hybrid DFT (HSE06) run on spinel CdGa2O4 in Fd-3m finished: cell volume V = 638.4 Å³, number of atoms in the cell = 56
MACE-MPA-0 (machine-learned potential) run on chalcopyrite copper gallium diselenide finished: cell volume V (Z = 4) = 363.2 Å³
DFT (PBEsol) run on monoclinic TiIrSi2 (titanium iridium silicide) in P2_1/m, No. 11 finished: cell volume V (Z = 2) = 111.6 Å³
r²SCAN+rVV10 run on PuH2Br in R-3m finished: cell volume V (hexagonal axes) = 397.4 Å³, number of formula units Z = 6, volume per atom = 16.56 Å³
DFT (PBEsol) run on rock-salt lanthanum monosulfide finished: cell volume V (8 atoms) = 196.1 Å³
DFT (LDA) run on monoclinic Mo2 S3 Se1 in Cm, No. 8 finished: cell volume V = 210.8 Å³, number of formula units Z = 2
CHGNet 0.3.0 (machine-learned potential) run on NiWO4 in P2/c finished: cell volume V = 134.7 Å³, number of atoms in the cell = 12
hybrid DFT (HSE06) run on TaMo2Si2C5 in P3m1 finished: cell volume V = 119.2 Å³, number of atoms in the cell = 10
r²SCAN+rVV10 run on monoclinic K2Hg3Ta2S8 (potassium mercury tantalum sulfide) in C2, No. 5 finished: cell volume V (30 atoms) = 802.2 Å³
DFT (r2SCAN) run on orthorhombic Mg2Pt5Si3 (magnesium platinum silicide) in Cmc2_1, No. 36 finished: cell volume V (40 atoms) = 610.0 Å³
DFT (PBEsol) run on Cd2Sn2PSb3 in C2 finished: cell volume V = 506.5 Å³, number of atoms in the cell = 16
DFT (PBEsol) run on LiO2 in Immm finished: cell volume V (12 atoms) = 107.6 Å³
DFT (r2SCAN) run on Cr2Ge in P-62m finished: cell volume V = 137.2 Å³, number of formula units Z = 3
DFT (PBE) run on K2CuAs in Cmcm finished: cell volume V (16 atoms) = 460.3 Å³, volume per atom = 28.77 Å³
optPBE-vdW run on Mg3Au2Zn2 in Cmmm finished: cell volume V (14 atoms) = 250.4 Å³
DFT (r2SCAN) run on Na4Mg3ZnH12 in P-1 finished: cell volume V = 212.6 Å³, number of formula units Z = 1
DFT (PBEsol) run on HfPdCo in I4mm finished: cell volume V = 90.70 Å³, number of atoms in the cell = 6
DFT (r2SCAN) run on orthorhombic LaZn intermetallic in Imma, No. 74 finished: cell volume V = 201.6 Å³, number of atoms in the cell = 8
DFT (PBE) run on θ-Al2Cu in I4/mcm, No. 140 finished: cell volume V (Z = 4) = 179.1 Å³, volume per atom = 14.93 Å³
DFT (PBE) run on KNaTiF6 in F-43m finished: cell volume V (36 atoms) = 592.6 Å³
DFT (r2SCAN) run on hexagonal Y5Pb3 intermetallic in P6_3/mcm, No. 193 finished: cell volume V = 470.7 Å³, number of formula units Z = 2
r²SCAN+rVV10 run on rhombohedral Pt1 S1 Se1 in R-3m, No. 166 finished: cell volume V (hexagonal axes) = 376.6 Å³, number of atoms in the cell = 18
rSCAN run on cubic Ag3 F1 O4 Te1 in P-43m, No. 215 finished: cell volume V = 140.4 Å³, number of formula units Z = 1
MACE-MPA-0 (machine-learned potential) run on monoclinic Si1 Sn1 in Cm, No. 8 finished: cell volume V (16 atoms) = 435.5 Å³, volume per atom = 27.22 Å³